Within MS2, zinc-blende CHf is found to have a conventional cell volume of 126.3 Å³ and a number of atoms in the cell of 8.

ZrTiPtS6 (P3m1) was studied in r2SCAN+D3(BJ), where its unit-cell volume (9 atoms) equals 181.9 Å³ and its volume per atom equals 20.21 Å³.

Within r2SCAN+rVV10, Ba2Ac2Te5 (Cmce) is found to have a cell volume V of 1382 Å³ and a number of formula units Z of 4.

Cu2La (P6/mmm, No. 191) was studied in PET-OMat-S (machine-learned potential), where its unit-cell volume (Z = 1) equals 62.13 Å³.

Within PBE+rVV10L, simple cubic Sn is found to have a cell volume V (1 atom) of 28.81 Å³.

B2NP (Cmm2, No. 35) was studied in GFN1-xTB (tight binding), where its unit cell volume (8 atoms) equals 101.9 Å³.

Within HSE06+D3, beta-BH4K is found to have a volume of the unit cell (12 atoms) of 136.6 Å³.

Within DFT (r2SCAN), AgIn (Pm-3m) is found to have a unit cell volume of 41.50 Å³ and a number of formula units Z of 1.